Computed values

compound, space group, functional, remark, result
Zr3WN6, Cmc21, r²SCAN, -, "BTE-calculated LTC along the a axis at 300 K using r2SCAN 7.06 W m⁻¹ K⁻¹; lattice thermal conductivity along the b axis at 300 K (BTE, r2SCAN) 4.63 W m⁻¹ K⁻¹; r2SCAN BTE lattice thermal conductivity along c at 300 K 7.74 W m⁻¹ K⁻¹; mean free path above which phonons carry half of the heat at 300 K (Boltzmann transport, r²SCAN) 45.2 nm; Tr(κL)/3 of the isotopically pure material at 300 K (BTE, r2SCAN functional) 6.52 W m⁻¹ K⁻¹; four-phonon contribution to the total scattering rate of heat-carrying phonons at 300 K (BTE, r2SCAN) 2.9 %"
double perovskite NiMnSc2O6, -, r²SCAN, without scattering by spins, "BTE-calculated LTC along the a axis at 300 K using r2SCAN 4.84 W m⁻¹ K⁻¹; lattice thermal conductivity along the b axis at 300 K (BTE, r2SCAN) 4.93 W m⁻¹ K⁻¹; r2SCAN BTE lattice thermal conductivity along c at 300 K 4.42 W m⁻¹ K⁻¹; Tr(κL)/3 of the isotopically pure material at 300 K (BTE, r2SCAN functional) 4.76 W m⁻¹ K⁻¹; phonon thermal conductivity κph in the direction where it is highest, from the Boltzmann equation with r2SCAN at 300 K 4.93 W m⁻¹ K⁻¹"
K2ZnTe2, Ibam, r2SCAN+rVV10, -, "BTE-calculated LTC along the a axis at 300 K using r2SCAN 0.96 W m⁻¹ K⁻¹; lattice thermal conductivity along the b axis at 300 K (BTE, r2SCAN) 0.76 W m⁻¹ K⁻¹; r2SCAN BTE lattice thermal conductivity along c at 300 K 1.62 W m⁻¹ K⁻¹; mean free path above which phonons carry half of the heat at 300 K (Boltzmann transport, r²SCAN) 18.7 nm; Tr(κL)/3 of the isotopically pure material at 300 K (BTE, r2SCAN functional) 1.12 W m⁻¹ K⁻¹; four-phonon contribution to the total scattering rate of heat-carrying phonons at 300 K (BTE, r2SCAN) 9.4 %"